With PW91, we obtain for ScGaN2 in P3m1 a unit-cell volume (8 atoms) of 106.1 Å³ and a volume per atom of 13.27 Å³. Calculations on B4P2AsSb in Amm2 with DFT-r2SCAN yield a unit-cell volume (Z = 2) of 218.6 Å³. Calculations on trigonal Ge1 S1 Se1 Sn1 in P3m1, No. 156 with revTPSS yield a unit-cell volume of 95.71 Å³ and a number of formula units Z of 1. With HSEsol, we obtain for monoclinic Ga1 Mg9 Se12 Zn2 in Cm, No. 8 a unit-cell volume (Z = 4) of 2424 Å³. Calculations on orthorhombic Au1 Hg1 Mg4 in Pmc2<sub>1</sub>, No. 26 with DFT-r2SCAN yield a unit-cell volume (Z = 2) of 238.2 Å³. With DFT-PBEsol, we obtain for tetragonal Mn2 Nb1 Ru6 Ta3 in I4mm, No. 107 a unit-cell volume of 355.1 Å³ and a number of formula units Z of 2. With DFT (LDA), we obtain for cubic Cd1 Li1 Pt1 V1 in F-43m, No. 216 a unit-cell volume of 228.0 Å³, a number of atoms in the cell of 16 and a volume per atom of 14.25 Å³. Calculations on SrCa3N2F2 in R-3m with PET-MAD-S 1.6 (machine-learned potential) yield a unit-cell volume (hexagonal axes) of 788.2 Å³ and a number of atoms in the cell of 48. Calculations on tetragonal Sc1 Te1 Y1 in P4/nmm, No. 129 with DFT-r2SCAN yield a unit-cell volume of 150.5 Å³ and a number of atoms in the cell of 6. Calculations on Ga2Al3P3As2 in Cm with DFT-PBE yield a unit-cell volume of 438.4 Å³ and a number of formula units Z of 2. Calculations on tetragonal Al6 Nb1 W1 in P4/mmm, No. 123 with revTPSS yield a unit-cell volume of 122.1 Å³, a number of formula units Z of 1 and a volume per atom of 15.26 Å³. Calculations on trigonal Fe1 Ni4 Pt1 in P3m1, No. 156 with EAM (force field) yield a unit-cell volume of 69.55 Å³, a number of formula units Z of 1 and a volume per atom of 11.59 Å³.